crystal, space group, system, functional, solution energy of Cu [eV], copper solution energy E_sol at saturation [eV], relaxation volume of the Cu solute [Å^3], ΔH_sol(saturation) − ΔH_sol(elemental reference) [eV]
Hf2TaNbC4, I-4m2, dilute Cu solute, DFT-r2SCAN, 3.18, 3.18, 8.7, 0.00
κ-Co3AlC, Pm-3m, Cu in dilute solid solution, DFT-r2SCAN, 0.80, 0.80, -0.3, 0.00
MoRe4C3, P-6m2, Cu in dilute solid solution, DFT-r2SCAN, 2.81, 2.81, -1.0, 0.00